{"compound": "Ca3NAs", "space_group": "P6_3/mmc", "method": "PET-MAD-S 1.6 (machine-learned potential)", "unit-cell volume [Å³]": 221.1, "number of formula units Z": 2}
{"compound": "CoSb6Se2", "space_group": "P-62m", "method": "GGA-PBEsol", "unit-cell volume (9 atoms) [Å³]": 212.3, "volume per atom [Å³]": 23.58}
{"compound": "manganese palladium platinum sulfide MnPd14PtS16", "space_group": "C2", "method": "r²SCAN", "unit-cell volume [Å³]": 1120, "number of atoms in the cell": 64}
{"compound": "Ruddlesden-Popper Sr2SnO4", "space_group": "I4/mmm", "method": "rigid-ion Morse (force field)", "unit-cell volume [Å³]": 210.4, "number of formula units Z": 2, "volume per atom [Å³]": 15.03}
{"compound": "NaHSO4·H2O", "space_group": "Cc", "method": "r²SCAN", "unit-cell volume (Z = 4) [Å³]": 426.0, "volume per atom [Å³]": 10.65}
{"compound": "intermetallic Mg4RhAu2Ag", "space_group": "R-3m", "method": "PET-MAD-S 1.6 (machine-learned potential)", "unit-cell volume (hexagonal axes, Z = 3) [Å³]": 399.5, "volume per atom [Å³]": 16.65}
{"compound": "Ti2VC2Si", "space_group": "P3m1", "method": "HSE", "unit-cell volume (Z = 2) [Å³]": 134.8}
{"compound": "LiMgZn12AlGeF32", "space_group": "P1", "method": "r2SCAN+rVV10", "unit-cell volume (Z = 1) [Å³]": 536.6}
{"compound": "CaPO3F (calcium monofluorophosphate)", "space_group": "P6_3mc", "method": "r²SCAN", "unit-cell volume (12 atoms) [Å³]": 171.8}
{"compound": "lanthanum osmium zinc carbide LaOs2Zn2C", "space_group": "P4/mmm", "method": "r2SCAN+SOC", "unit-cell volume [Å³]": 95.60, "number of formula units Z": 1}
{"compound": "Li2Mg2CS", "space_group": "P4mm", "method": "PET-MAD-S 1.6 (machine-learned potential)", "unit-cell volume (6 atoms) [Å³]": 95.75}
{"compound": "nickel indium aluminum oxide Ni2InAlO5", "space_group": "Cmcm", "method": "r2SCAN+U", "unit-cell volume [Å³]": 349.9, "number of atoms in the cell": 36}
{"compound": "Sb2O2(SO4)", "space_group": "C2/c", "method": "r2SCAN+D4", "unit-cell volume [Å³]": 541.1, "number of formula units Z": 4}
{"compound": "tantalum niobium carbide TaNbC2", "space_group": "Imma", "method": "GGA-PBE", "unit-cell volume [Å³]": 359.9, "number of atoms in the cell": 32}
{"compound": "Ba4Y2ScInSe10", "space_group": "Cm", "method": "PET-MAD-S 1.6 (machine-learned potential)", "unit-cell volume (Z = 2) [Å³]": 1078}
{"compound": "zirconium tin oxide ZrSnO4", "space_group": "Cmmm", "method": "optB88-vdW", "unit-cell volume (Z = 2) [Å³]": 153.5, "volume per atom [Å³]": 12.79}
{"compound": "lanthanum cobalt silicide La2CoSi", "space_group": "R3m", "method": "r2SCAN+rVV10", "unit-cell volume (hexagonal axes) [Å³]": 323.5, "number of formula units Z": 3}
{"compound": "Pt5Zn3", "space_group": "R-3m", "method": "MS0", "unit-cell volume (hexagonal axes, Z = 3) [Å³]": 339.9, "volume per atom [Å³]": 14.16}
{"compound": "intermetallic BaNiSn2", "space_group": "Cmcm", "method": "r²SCAN", "unit-cell volume [Å³]": 419.8, "number of formula units Z": 4}
{"compound": "GeSi2O6", "space_group": "C222", "method": "GGA-PBEsol", "unit-cell volume [Å³]": 263.8, "number of formula units Z": 2}
{"compound": "IrPtNiAl3", "space_group": "P4mm", "method": "r²SCAN", "unit-cell volume (Z = 1) [Å³]": 79.19, "volume per atom [Å³]": 13.20}
{"compound": "Hf2Co3Ni4", "space_group": "C2/m", "method": "r²SCAN", "unit-cell volume (18 atoms) [Å³]": 225.4}
{"compound": "Rb2CoC2O6", "space_group": "Fdd2", "method": "PBE+U", "unit-cell volume (Z = 8) [Å³]": 1473, "volume per atom [Å³]": 16.74}
{"compound": "magnesium scandium oxide MgSc2O", "space_group": "R-3m", "method": "HISS", "unit-cell volume (hexagonal axes, Z = 3) [Å³]": 205.7, "volume per atom [Å³]": 17.14}
{"compound": "In4AlBP4As2", "space_group": "P1", "method": "r²SCAN", "unit-cell volume [Å³]": 272.1, "number of formula units Z": 1}
{"compound": "ZrTiO4", "space_group": "I-4m2", "method": "LDA+U", "unit-cell volume (12 atoms) [Å³]": 152.4}
{"compound": "K2TeI6 (potassium hexaiodotellurate)", "space_group": "P4/mnc", "method": "r2SCAN+rVV10", "unit-cell volume [Å³]": 743.4, "number of formula units Z": 2}
{"compound": "Cs2CuAuI6", "space_group": "I4/mmm", "method": "PET-OMAD-S (machine-learned potential)", "unit-cell volume [Å³]": 766.8, "number of atoms in the cell": 20}
{"compound": "barium hafnium tungsten oxide BaHfWO6", "space_group": "P-1", "method": "r²SCAN", "unit-cell volume (Z = 8) [Å³]": 1157}
{"compound": "NaY(IO3)4", "space_group": "Cc", "method": "r2SCAN+rVV10", "unit-cell volume [Å³]": 2136, "number of atoms in the cell": 144, "volume per atom [Å³]": 14.83}
{"compound": "Li2PdPt2SN8", "space_group": "C2/m", "method": "GGA-PBE", "unit-cell volume (28 atoms) [Å³]": 308.7}
{"compound": "NiC6ON2H4Cl2", "space_group": "P2/c", "method": "r2SCAN+rVV10", "unit-cell volume [Å³]": 364.8, "number of formula units Z": 2}